formula & space group & method & volume of the conventional unit cell (Z = 8) [Å³] \\
\hline
cubic Cu3Pd5Fe2B2 & No. 216 & DFT (PBE) & 1204 \\